r2SCAN+rVV10 run on C9H11Cl3N2O3 (P-1) finished: electron density-of-states effective mass = 9.7 mₑ, effective DOS Nc (T = 300 K) = 7.5e+20 cm⁻³, energy separation to the next conduction band = 0.05 eV, effective mass (holes) = 9.8 mₑ, mdh* = 6.8 mₑ, VB effective density of states at room temperature = 4.5e+20 cm⁻³
r2SCAN+U+rVV10 run on RbMnFeCl5 (C2/c) finished: electron density-of-states effective mass = 19 mₑ, effective DOS Nc (T = 300 K) = 2.1e+21 cm⁻³, energy separation to the next conduction band of the same spin = 0.00 eV, effective mass (holes) = 6.1 mₑ, mdh* = 4.3 mₑ, VB effective density of states at room temperature = 2.2e+20 cm⁻³
r2SCAN+U run on Fe2O4Sr (P2_1/m) finished: electron density-of-states effective mass = 7.6 mₑ, effective DOS Nc (T = 300 K) = 5.3e+20 cm⁻³, energy separation to the next conduction band of the same spin = 0.06 eV, effective mass (holes) = 2.0 mₑ, mdh* = 4.2 mₑ, VB effective density of states at room temperature = 2.2e+20 cm⁻³
r2SCAN+U run on CeO7U2 (C2/m) finished: electron density-of-states effective mass = 16 mₑ, effective DOS Nc (T = 300 K) = 1.5e+21 cm⁻³, energy separation to the next conduction band of the same spin = 0.00 eV, effective mass (holes) = 5.3 mₑ, mdh* = 6.8 mₑ, VB effective density of states at room temperature = 4.5e+20 cm⁻³
r2SCAN+rVV10 run on C12H18Cl2N2PdS (P-1) finished: electron density-of-states effective mass = 9.7 mₑ, effective DOS Nc (T = 300 K) = 7.6e+20 cm⁻³, energy separation to the next conduction band = 0.01 eV, effective mass (holes) = 6.7 mₑ, mdh* = 5.7 mₑ, VB effective density of states at room temperature = 3.4e+20 cm⁻³
r2SCAN+rVV10 run on Br6CuInNa (C2) finished: electron density-of-states effective mass = 7.8 mₑ, effective DOS Nc (T = 300 K) = 5.5e+20 cm⁻³, energy separation to the next conduction band of the same spin = 2.05 eV, effective mass (holes) = 6.4 mₑ, mdh* = 5.6 mₑ, VB effective density of states at room temperature = 3.3e+20 cm⁻³
r2SCAN+U run on MoNbO6Sr2 (P2_1/c) finished: electron density-of-states effective mass = 1.8 mₑ, effective DOS Nc (T = 300 K) = 6.2e+19 cm⁻³, energy separation to the next conduction band of the same spin = 0.51 eV, effective mass (holes) = 2.3 mₑ, mdh* = 3.9 mₑ, VB effective density of states at room temperature = 2e+20 cm⁻³
r2SCAN+rVV10 run on Sn(SH)I (C2/m) finished: electron density-of-states effective mass = 0.69 mₑ, effective DOS Nc (T = 300 K) = 1.4e+19 cm⁻³, energy separation to the next conduction band = 0.76 eV, effective mass (holes) = 1.3 mₑ, mdh* = 3.5 mₑ, VB effective density of states at room temperature = 1.7e+20 cm⁻³
r²SCAN run on hexagonal La2O2S (P-3m1) finished: electron density-of-states effective mass = 1.8 mₑ, effective DOS Nc (T = 300 K) = 5.9e+19 cm⁻³, energy separation to the next conduction band = 1.17 eV, effective mass (holes) = 1.8 mₑ, mdh* = 3.6 mₑ, VB effective density of states at room temperature = 1.7e+20 cm⁻³
r2SCAN+rVV10 run on K3LiS8U3 (R-3m) finished: electron density-of-states effective mass = 6.9 mₑ, effective DOS Nc (T = 300 K) = 4.5e+20 cm⁻³, energy separation to the next conduction band of the same spin = 0.01 eV, energy separation to the opposite-spin conduction band minimum = 0.89 eV, effective mass (holes) = 7.3 mₑ, mdh* = 8.1 mₑ
r2SCAN+U run on V(PO4)Cl (C2/c) finished: electron density-of-states effective mass = 5.4 mₑ, effective DOS Nc (T = 300 K) = 3.1e+20 cm⁻³, energy separation to the next conduction band of the same spin = 0.00 eV, effective mass (holes) = 6.7 mₑ, mdh* = 11 mₑ, VB effective density of states at room temperature = 9.6e+20 cm⁻³
r2SCAN+rVV10 run on Ba3ClGaS4 (Pnma) finished: electron density-of-states effective mass = 0.68 mₑ, effective DOS Nc (T = 300 K) = 1.4e+19 cm⁻³, energy separation to the next conduction band = 0.12 eV, effective mass (holes) = 1.8 mₑ, mdh* = 2.1 mₑ, VB effective density of states at room temperature = 7.6e+19 cm⁻³
r2SCAN+rVV10 run on C30H18N6O4S12 (P-1) finished: electron density-of-states effective mass = 13 mₑ, effective DOS Nc (T = 300 K) = 1.1e+21 cm⁻³, energy separation to the next conduction band = 0.96 eV, effective mass (holes) = 6.8 mₑ, mdh* = 6.4 mₑ, VB effective density of states at room temperature = 4.1e+20 cm⁻³
r²SCAN run on YAgZnF6 (P-31c) finished: electron density-of-states effective mass = 0.56 mₑ, effective DOS Nc (T = 300 K) = 1e+19 cm⁻³, energy separation to the next conduction band = 1.45 eV, effective mass (holes) = 11 mₑ, mdh* = 24 mₑ, VB effective density of states at room temperature = 3e+21 cm⁻³
r²SCAN run on NaLi2AsO4 (Pmn21) finished: electron density-of-states effective mass = 0.53 mₑ, effective DOS Nc (T = 300 K) = 9.6e+18 cm⁻³, energy separation to the next conduction band = 1.97 eV, effective mass (holes) = 6.1 mₑ, mdh* = 5.7 mₑ, VB effective density of states at room temperature = 3.4e+20 cm⁻³
r2SCAN+rVV10 run on C4H14N3O12S2Tb (P-1) finished: electron density-of-states effective mass = 14 mₑ, effective DOS Nc (T = 300 K) = 1.4e+21 cm⁻³, energy separation to the next conduction band = 0.01 eV, effective mass (holes) = 8.9 mₑ, mdh* = 6.7 mₑ, VB effective density of states at room temperature = 4.3e+20 cm⁻³
r²SCAN run on Co2N4Sr5 (P4/ncc) finished: electron density-of-states effective mass = 2.1 mₑ, effective DOS Nc (T = 300 K) = 7.5e+19 cm⁻³, energy separation to the next conduction band of the same spin = 0.00 eV, effective mass (holes) = 50 mₑ, mdh* = 16 mₑ, VB effective density of states at room temperature = 1.6e+21 cm⁻³
r2SCAN+rVV10 run on SiP (P-3m1) finished: electron density-of-states effective mass = 1.1 mₑ, effective DOS Nc (T = 300 K) = 2.8e+19 cm⁻³, energy separation to the next conduction band = 0.20 eV, effective mass (holes) = 0.44 mₑ, mdh* = 0.98 mₑ, VB effective density of states at room temperature = 2.4e+19 cm⁻³
r2SCAN+rVV10 run on C6H6Cl2FeN2S2 (C2/c) finished: electron density-of-states effective mass = 14 mₑ, effective DOS Nc (T = 300 K) = 1.3e+21 cm⁻³, energy separation to the next conduction band of the same spin = 0.00 eV, mdh* = 21 mₑ, VB effective density of states at room temperature = 2.4e+21 cm⁻³, energy offset ΔE to the next same-spin valence band = 0.00 eV
r²SCAN run on Rb2CuRhF6 (Fm-3m) finished: electron density-of-states effective mass = 3.0 mₑ, effective DOS Nc (T = 300 K) = 1.3e+20 cm⁻³, energy separation to the next conduction band = 1.00 eV, effective mass (holes) = 1.4 mₑ, mdh* = 14 mₑ, VB effective density of states at room temperature = 1.4e+21 cm⁻³
r2SCAN+rVV10 run on CdCl6LaNa (P-31c) finished: electron density-of-states effective mass = 3.5 mₑ, effective DOS Nc (T = 300 K) = 1.6e+20 cm⁻³, energy separation to the next conduction band = 0.00 eV, effective mass (holes) = 6.3 mₑ, mdh* = 11 mₑ, VB effective density of states at room temperature = 9.4e+20 cm⁻³
r²SCAN run on F7InMgNa2 (Pnma) finished: electron density-of-states effective mass = 0.62 mₑ, effective DOS Nc (T = 300 K) = 1.2e+19 cm⁻³, energy separation to the next conduction band = 0.99 eV, effective mass (holes) = 14 mₑ, mdh* = 17 mₑ, VB effective density of states at room temperature = 1.7e+21 cm⁻³
r2SCAN+rVV10 run on C40H32N2O4 (P-1) finished: electron density-of-states effective mass = 11 mₑ, effective DOS Nc (T = 300 K) = 9.5e+20 cm⁻³, energy separation to the next conduction band = 0.01 eV, effective mass (holes) = 4.6 mₑ, mdh* = 6.1 mₑ, VB effective density of states at room temperature = 3.8e+20 cm⁻³
r2SCAN+rVV10 run on C11H10N2O3 (P2_1/m) finished: electron density-of-states effective mass = 7.2 mₑ, effective DOS Nc (T = 300 K) = 4.9e+20 cm⁻³, energy separation to the next conduction band = 0.00 eV, effective mass (holes) = 36 mₑ, mdh* = 15 mₑ, VB effective density of states at room temperature = 1.5e+21 cm⁻³
r2SCAN+rVV10 run on Br5Eu2Rb (I4/mcm) finished: electron density-of-states effective mass = 0.75 mₑ, effective DOS Nc (T = 300 K) = 1.6e+19 cm⁻³, energy separation to the next conduction band of the same spin = 0.49 eV, energy separation to the opposite-spin conduction band minimum = 0.72 eV, mdh* = 48 mₑ, VB effective density of states at room temperature = 8.3e+21 cm⁻³
r2SCAN+rVV10 run on MgTe3Zn2 (Cc) finished: electron density-of-states effective mass = 0.15 mₑ, effective DOS Nc (T = 300 K) = 1.5e+18 cm⁻³, energy separation to the next conduction band = 0.36 eV, effective mass (holes) = 0.62 mₑ, mdh* = 1.4 mₑ, VB effective density of states at room temperature = 4.3e+19 cm⁻³
r²SCAN run on cubic NiS2 finished: electron density-of-states effective mass = 2.0 mₑ, effective DOS Nc (T = 300 K) = 7.2e+19 cm⁻³, energy separation to the next conduction band of the same spin = 0.20 eV, effective mass (holes) = 0.87 mₑ, mdh* = 1.7 mₑ, VB effective density of states at room temperature = 5.5e+19 cm⁻³
r2SCAN+rVV10 run on InSBr (P3m1) finished: electron density-of-states effective mass = 0.60 mₑ, effective DOS Nc (T = 300 K) = 1.2e+19 cm⁻³, energy separation to the next conduction band = 2.20 eV, effective mass (holes) = 1.2 mₑ, mdh* = 4.0 mₑ, VB effective density of states at room temperature = 2e+20 cm⁻³
r²SCAN run on Ba(AsF6)F (P-1) finished: electron density-of-states effective mass = 1.0 mₑ, effective DOS Nc (T = 300 K) = 2.5e+19 cm⁻³, energy separation to the next conduction band = 0.59 eV, effective mass (holes) = 3.3 mₑ, mdh* = 11 mₑ, VB effective density of states at room temperature = 8.9e+20 cm⁻³
r²SCAN run on Cu2Mg7O9 (P-1) finished: electron density-of-states effective mass = 10 mₑ, effective DOS Nc (T = 300 K) = 8.5e+20 cm⁻³, energy separation to the next conduction band of the same spin = 3.10 eV, effective mass (holes) = 9.9 mₑ, mdh* = 12 mₑ, VB effective density of states at room temperature = 1.1e+21 cm⁻³
r2SCAN+rVV10 run on Hg2InKSe4 (I222) finished: electron density-of-states effective mass = 0.28 mₑ, effective DOS Nc (T = 300 K) = 3.8e+18 cm⁻³, energy separation to the next conduction band = 2.11 eV, effective mass (holes) = 1.7 mₑ, mdh* = 1.7 mₑ, VB effective density of states at room temperature = 5.5e+19 cm⁻³
r²SCAN run on BiCd2InO6 (R3) finished: electron density-of-states effective mass = 0.17 mₑ, effective DOS Nc (T = 300 K) = 1.8e+18 cm⁻³, energy separation to the next conduction band = 4.15 eV, effective mass (holes) = 4.2 mₑ, mdh* = 12 mₑ, VB effective density of states at room temperature = 1.1e+21 cm⁻³